DFT results

We ran r²SCAN+SOC on ZnCa2Sb2 [Cmc21, #36] (remark: The undoped crystal's own electrons and holes change the coefficient by 10 μV/K or more up to 10¹⁸ per cm³ at 600 K and up to 10¹⁹ at 900 K, and the second set's often at heavier doping and lower temperature too. Those values, of which some even have their sign reversed, hang on the gap, and on giving electrons and holes the same relaxation time. r2SCAN usually makes a gap too narrow. HSE06 gives these bands a gap of 0.49 eV) and found that its S (undoped, τ ∝ 1/DOS, 900 K) is -36 uV/K. We ran HSE06+SOC on negative charge carriers (e⁻) in ScBiTeO6 [P-31c, #163] and found that its maximum power factor divided by relaxation time at 300 K with a Seebeck coefficient magnitude of at least 100 μV/K is 5.1 ×10¹⁰ W/(m K² s).